Task: estimate the AMSET (on HSE06's bands) result for tetragonal CaPb4Te5 in #139 (wavelength: 850, thickness: 600, diameter: 5, bias: 1.2, gap: HSE06, bands: hse06).
Answer: electron mobility (μ_e) in the PD 669.9 cm²/Vs and μ_p in the photodiode 193.2 cm²/Vs

Task: estimate the AMSET (on r2SCAN's bands) result for ZnIrSbS2 in Pca21 (wavelength: 430, thickness: 500, diameter: 20, bias: 1.2, gap: HSE06, bands: semilocal).
Answer: electron mobility (μ_e) in the PD 86.8 cm²/Vs and μ_p in the photodiode 35.9 cm²/Vs